| formula | space group | functional | result |
|---|---|---|---|
| LaSbO | C2/m | r²SCAN | quadrupole coupling size (Sb) 476 MHz; highest NQR line (Sb) 143 MHz; field gradient Vzz (O) -0.10 ×10²¹ V/m²; quadrupole coupling size (O) 0.059 MHz; highest NQR line (O) 0.016 MHz |
| HgZnS2 | P3m1 | r²SCAN | bulk modulus 65 GPa |
| RbDy2CuSe4 | Cmcm | r²SCAN and r²SCAN+rVV10 | electronic permittivity 6.55; ionic permittivity 7.69; refractive index 2.56; birefringence 0.211; reflectance below the gap 0.192; electronic polarisability 31.9 Å³ per formula unit |
| C$_{12}$H$_{28}$Cl$_2$CuN$_4$O$_{10}$ | P$\bar{1}$ | r²SCAN+rVV10 shifted to the HSE06 gap | refractive index at long wavelengths 1.62; electronic permittivity 2.63; refractive index at 589 nm 1.64; birefringence at long wavelengths 0.030; birefringence at 589 nm 0.035; Abbe number 62 |